## AgInFe4O8 (F-43m)
GGA-PBEsol results
remark: not the ground state; doubtful
net magnetic moment per formula unit: 17.43 μB

## Th4NpS10 (I4/m)
r2SCAN meta-GGA results
magnetic moment: 0.00 μB/formula unit

## Hg7Cd8TcTe8S8 (P1)
r2SCAN+rVV10 results
net magnetic moment: 0.00 μB/formula unit

## Ru2VO5 (Pm)
r2SCAN+U results
total magnetic moment: 0.00 μB per formula unit

## NaCa4(BO3)3 (P1)
r2SCAN meta-GGA results
net magnetic moment per formula unit: 0.00 μB

## EuZr(BO3)2 (R-3c)
r2SCAN meta-GGA results
remark: the magnetic order is undecided
total spin moment: 7.0 μB/formula unit

## CeCuAl (P-62m)
PBEsol+SOC results
magnetic moment per formula unit: 0.41 μB

## AuFeTe2 (P-3m1)
DFT-LDA results
total spin moment: 0.00 μB per formula unit

## Ba2LaRuS3O3 (Fmm2)
HSE06 hybrid DFT results
remark: another spin order may be lower
net moment per formula unit: 3.0 μB

## SrZnSb2 (I4/mmm)
r2SCAN+rVV10 results
net magnetic moment per formula unit: 0.00 μB

## CaHfO (F-43m)
r2SCAN meta-GGA results
total magnetic moment: 0.00 μB per formula unit

## Mg6Sn5P12 (I-43m)
r2SCAN meta-GGA results
total spin moment: 0.00 μB/formula unit

## beta-cobalt(II) pyroarsenate (C2/m)
mBJ results
remark: other calculations of this phase find no net moment
net magnetic moment: 6.00 μB per formula unit

## L10 iron platinum
AM05 results
total magnetic moment: 3.25 μB/formula unit

## BaCa3Pd (Pm-3m)
r2SCAN meta-GGA results
net moment: 0.51 μB per formula unit

## Ba2Y3Ge4 (Pnma)
r2SCAN meta-GGA results
total magnetic moment: 0.79 μB per formula unit